Computed values

We ran DFT (LDA) on hexagonal Ti2Te (space group P63/mmc) and found that its cell volume V is 114.0 Å³ and its number of atoms in the cell is 6.
We ran PET-OMat-S (machine-learned potential) on orthorhombic Ba2PdO3 (space group Immm) and found that its cell volume is 217.5 Å³, its number of atoms in the cell is 12 and its volume per atom is 18.13 Å³.